When MoNiO9P2Zn (Pnma, orthorhombic) is calculated with r2SCAN+U, the principal component of the electric field gradient at the zinc site is 2.16 ×10²¹ V/m², the ηQ(Zn) is 0.19, the modulus of the zinc nuclear quadrupole coupling e²Qq/h is 6.38 MHz, the highest-frequency Zn NQR line is 1.90 MHz, the principal component of the electric field gradient at the nickel site is 1.92 ×10²¹ V/m² and the ηQ(Ni) is 0.18.

We ran DFT (r2SCAN) on Li2Pt (P6/mmm, hexagonal) and found that its principal component of the electric field gradient at the lithium site is 0.05 ×10²¹ V/m², its ηQ(Li) is 0.00, its modulus of the lithium nuclear quadrupole coupling e²Qq/h is 0.048 MHz and its highest-frequency Li NQR line is 0.024 MHz.

When Ti5CoGa4 (P4/mmm) is calculated with DFT (r2SCAN), the principal component of the electric field gradient at the cobalt site is 0.41 ×10²¹ V/m², the ηQ(Co) is 0.00, the modulus of the cobalt nuclear quadrupole coupling e²Qq/h is 4.15 MHz and the highest-frequency Co NQR line is 0.888 MHz.

When Cu3MgMn4O12 (Im-3, cubic) is calculated with r2SCAN+U, the principal component of the electric field gradient at the copper site is -8.97 ×10²¹ V/m², the ηQ(Cu) is 0.24, the modulus of the copper nuclear quadrupole coupling e²Qq/h is 47.7 MHz, the highest-frequency Cu NQR line is 24.1 MHz, the principal component of the electric field gradient at the magnesium site is 0.00 ×10²¹ V/m² and the principal component of the electric field gradient at the manganese site is -1.46 ×10²¹ V/m².

When Eu3F4S2 (I4/mmm, tetragonal) is calculated with DFT (r2SCAN), the principal component of the electric field gradient at the sulfur site is -1.58 ×10²¹ V/m², the ηQ(S) is 0.00, the modulus of the sulfur nuclear quadrupole coupling e²Qq/h is 2.66 MHz, the highest-frequency S NQR line is 1.33 MHz, the principal component of the electric field gradient at the fluorine site is -0.42 ×10²¹ V/m² and the ηQ(F) is 0.63.

We ran r2SCAN+rVV10 on Br2Cl4TiTl2 (C2/m, monoclinic) and found that its principal component of the electric field gradient at the bromine site is 13.7 ×10²¹ V/m², its ηQ(Br) is 0.00, its modulus of the bromine nuclear quadrupole coupling e²Qq/h is 103 MHz, its highest-frequency Br NQR line is 51.3 MHz, its principal component of the electric field gradient at the chlorine site is 6.02 ×10²¹ V/m² and its ηQ(Cl) is 0.23.

We ran DFT (r2SCAN) on Mo2VW2 (R-3m, rhombohedral) and found that its principal component of the electric field gradient at the vanadium site is -0.35 ×10²¹ V/m², its ηQ(V) is 0.00, its modulus of the vanadium nuclear quadrupole coupling e²Qq/h is 0.442 MHz, its highest-frequency V NQR line is 0.095 MHz, its principal component of the electric field gradient at the tungsten site is 2.32 ×10²¹ V/m² and its ηQ(W) is 0.00.

When Sc2CoAl4Ge2 (I4/mmm) is calculated with DFT (r2SCAN), the principal component of the electric field gradient at the scandium site is -0.43 ×10²¹ V/m², the ηQ(Sc) is 0.00, the modulus of the scandium nuclear quadrupole coupling e²Qq/h is 2.26 MHz, the highest-frequency Sc NQR line is 0.484 MHz, the principal component of the electric field gradient at the cobalt site is 3.22 ×10²¹ V/m² and the ηQ(Co) is 0.00.